- MgCd3S4 (Pmn2_1, #31), temperature: 300: r²SCAN+rVV10 lattice contribution to the c-axis thermal conductivity at room temperature from Boltzmann transport theory at the r2SCAN level 6.10 W/m·K
- CdIn2SnP4 (I-4, #82), temperature: 300: r²SCAN+rVV10 lattice contribution to the c-axis thermal conductivity at room temperature from Boltzmann transport theory at the r2SCAN level 23.68 W/m·K
- AlSiCN (R3m, #160), temperature: 300, grain: 20: DFT-r2SCAN lattice contribution to the c-axis thermal conductivity at room temperature from Boltzmann transport theory at the r2SCAN level 226.64 W/m·K
- CuIn5Se4S4 (C2), temperature: 300: DFT-r2SCAN lattice contribution to the c-axis thermal conductivity at room temperature from Boltzmann transport theory at the r2SCAN level 3.70 W/m·K
- LiBe2AlS4 (Pc), temperature: 300: DFT-r2SCAN lattice contribution to the c-axis thermal conductivity at room temperature from Boltzmann transport theory at the r2SCAN level 27.71 W/m·K
- CdGa4As4S (Cm), temperature: 300: DFT-r2SCAN lattice contribution to the c-axis thermal conductivity at room temperature from Boltzmann transport theory at the r2SCAN level 10.30 W/m·K
- Al2SiO5 (I4_1/amd, #141), temperature: 300: DFT-r2SCAN lattice contribution to the c-axis thermal conductivity at room temperature from Boltzmann transport theory at the r2SCAN level 9.66 W/m·K [experiment: Al2SiO5 (sillimanite, Pnma): thermal conductivity 9.09 W/(m K) (polycrystal, 298 K)]
- AlSi8As (R3m, #160), temperature: 300, grain: 20: r²SCAN+rVV10 lattice contribution to the c-axis thermal conductivity at room temperature from Boltzmann transport theory at the r2SCAN level 33.12 W/m·K
- Li2LuYFe2H12 (I-42d, #122), temperature: 300: DFT-r2SCAN lattice contribution to the c-axis thermal conductivity at room temperature from Boltzmann transport theory at the r2SCAN level 3.33 W/m·K
- Li2ScMgPbBi (R3m), temperature: 300, grain: 50: DFT-r2SCAN lattice contribution to the c-axis thermal conductivity at room temperature from Boltzmann transport theory at the r2SCAN level 8.58 W/m·K, r2SCAN lattice thermal conductivity for 50 nm grains normalized to the bulk value at room temperature 33 %
- SnMo2O8 (P2_1/c, #14), temperature: 300: r²SCAN+rVV10 lattice contribution to the c-axis thermal conductivity at room temperature from Boltzmann transport theory at the r2SCAN level 8.86 W/m·K
- Cs5SiBiAs2 (P2_1/m, #11), temperature: 300: DFT-r2SCAN lattice contribution to the c-axis thermal conductivity at room temperature from Boltzmann transport theory at the r2SCAN level 0.18 W/m·K